## Co2PdPtCu4 in P4mm
PW91 results
remark: another spin order may be lower
total spin moment: 3.85 μB per formula unit

## CaMg₂ in Fd3̄m
r2SCAN results
net moment per formula unit: 0.00 μB

## Ni₄N in Pm3̄m
revPBE results
magnetic moment per formula unit: 1.80 μB

## Li₂CaMg₂Cd₅ in P4/mmm
PBEsol results
magnetic moment per formula unit: 0.00 μB

## MgSnN₂ in P3m1
r2SCAN+rVV10 results
magnetic moment: 0.00 μB/formula unit

## NbBr₂F₂ in Immm
r2SCAN+rVV10 results
net magnetic moment: 0.00 μB/formula unit

## NaCu2O2 in Pnma
r2SCAN results
net magnetic moment: 0.00 μB per formula unit

## Ba₂TiRuO₆ in Amm2
r2SCAN results
remark: doubtful; another spin order may be lower
total spin moment: 2.03 μB/formula unit

## Mo₂Se in P4/nmm
r2SCAN+rVV10 results
total spin moment: 0.00 μB/formula unit

## Cu₂ThZrN₂Se₂ in Pmma
HSE06 results
total spin moment per formula unit: 0.00 μB

## Ca₂InN in P6₃/mmc
r2SCAN+rVV10 results
total spin moment per formula unit: 0.00 μB

## CrAg₃Se₄ in P4̄3m
PBEsol+SOC results
magnetic moment: 1.15 μB/formula unit

## B₂SeS in R3m
r2SCAN+rVV10 results
total magnetic moment per formula unit: 0.00 μB

## Dy₂Mn₃Si₅ in P4/mnc
r2SCAN results
remark: 4f moments left out; the magnetic order is undecided
total spin moment: 1.75 μB per formula unit

## KLa2CuSe4 in Cmcm
r2SCAN+rVV10 results
magnetic moment per formula unit: 0.00 μB

## Ca3IrO6 in R-3
r2SCAN results
net magnetic moment per formula unit: 0.00 μB

## Ir2Co5 in R-3m
PBEsol results
remark: another spin order may be lower
total spin moment per formula unit: 8.58 μB

## La₃Co₂Sn₄Sb₃ in Cmmm
r2SCAN results
total magnetic moment per formula unit: 0.00 μB

## Al₇RhRu₈O₃₂ in P1̄
r2SCAN results
remark: the magnetic order is undecided
magnetic moment: 0.00 μB/formula unit

## Ti₅Rh₆Ge in P2/m
r2SCAN results
net magnetic moment: 0.00 μB per formula unit

## Cu₂Br₃ in R3̄c
HSEsol results
remark: another spin order may be lower
net magnetic moment: 1.0 μB per formula unit

## Y3IrIn5 in P-62m
r2SCAN results
magnetic moment: 0.00 μB/formula unit

## ZrCo2Ge2 in I4/mmm
r2SCAN results
net moment: 0.00 μB per formula unit

## PbSnS3 in Pnma
r2SCAN+rVV10 results
total spin moment: 0.00 μB per formula unit